DFT results

r²SCAN+rVV10 predicts that tetragonal Sr₂Rh₃CuBi₄ (P4̄m2, tetragonal) has a reflectance dip wavelength of 430 nm and a reflectance at the dip of 29 %.
GGA-PBEsol predicts that orthorhombic BaCaPb (Pnma, orthorhombic) ((100)-plane biaxial strain: -1.5%) has a volume of 36.8 Å³ per atom.
r²SCAN gives rhombohedral ScNb₆Sn₅ (R3̄m, rhombohedral) an unscreened free-electron (Drude) plasma energy of 1.88 eV, a minimum unscreened plasma energy over polarizations of 1.11 eV, an energy of the lowest plasmon mode of 17.50 eV, a solar-weighted absorptance of an optically thick sample of 45 %, a T_vis of a 10 nm film of 24 % and a spectral extent of optical hyperbolicity of 0.00 eV.
GGA-PBEsol predicts that trigonal ordered Cs₀.₅K₂.₅As (P3m1, trigonal) has a volume of 38.2 Å³ per atom.